Computed values

When Li₃PSO₃ (space group Cm, #8) is calculated with DFT (PBEsol), the volume of the unit cell (16 atoms) is 188.5 Å³.
When Zn3S2F2 (space group I-4m2) is calculated with DFT (r2SCAN), the unit-cell volume is 471.5 Å³ and the number of formula units Z is 4.
When NaW₂O₂Cl₆ (space group Imm2, #44) is calculated with r²SCAN+U+rVV10, the volume of the unit cell (Z = 2) is 465.5 Å³ and the volume per atom is 21.16 Å³.
When Co₃Ga (space group P4/mmm, #123) is calculated with DFT (r2SCAN), the unit cell volume (Z = 1) is 45.92 Å³.
When CsCu₄Se₃ (space group P4/mmm, #123) is calculated with DFT (r2SCAN), the unit cell volume (8 atoms) is 168.9 Å³.
We ran DFT (PBEsol) on V₃MnGa₂C₂ (space group P6̄m2, #187) and found that its unit cell volume (Z = 2) is 183.8 Å³.
When gamma′-NbCo₃ is calculated with DFT (r2SCAN), the volume of the conventional unit cell is 46.72 Å³ and the number of atoms in the cell is 4.
We ran PET-OMat-S+D3(BJ) (machine-learned potential) on Fe₂Si₃ (space group P4̄c2, #116) and found that its conventional cell volume is 232.7 Å³ and its number of atoms in the cell is 20.